DFT results

Compound	Symmetry	Method	Result
Mg₂TeS	Pna2₁	r2SCAN+rVV10	maximum thickness-extensional electromechanical coupling k_t² 4.5 %; piezoelectric charge coefficient d33 along the direction of its maximum 11.5 pC/N; maximum longitudinal piezoelectric stress coefficient 0.49 C m⁻²; largest thin-film transverse piezoelectric coefficient e31,f 0.45 C m⁻²; largest g33 over all crystal orientations 151.2 mV m/N; maximum energy harvesting figure of merit e31,f²/ε 2.8 GPa
Sn₃ZrO₈(361) slab	Pmmm	r²SCAN	specific surface energy 1.65 J m-2